Calculations on the (010) surface plane of SrNiAl₄ [Cmcm, no. 63] with r²SCAN (remark: on (010), with the saddle 0.22 eV below the gas) yield an activation barrier Ea for dissociative adsorption of NH₃(g) calculated with the r2SCAN functional of 0.00 eV.
Calculations on the (210) surface plane of HfAs₂ (hafnium diarsenide) [Pnma, no. 62] with r²SCAN (remark: on (210), with the saddle 0.32 eV below the gas) yield an activation barrier Ea for dissociative adsorption of NH₃(g) calculated with the r2SCAN functional of 0.00 eV.
With r²SCAN, we obtain for the (130) surface plane of Nb₃SiC [Cmcm, no. 63] (remark: on (130), with the saddle 0.09 eV below the gas) an activation barrier Ea for dissociative adsorption of NH₃(g) calculated with the r2SCAN functional of 0.00 eV.